r²SCAN run on triclinic Hf7Ir(P2O7)8 (P1) finished: volume = 14.2 Å³ per atom
HSE06+BSE run on triclinic C6H5FN2 (P-1) finished: binding energy of the lowest direct exciton = 2.305 eV, energy of the lowest bright exciton = 2.997 eV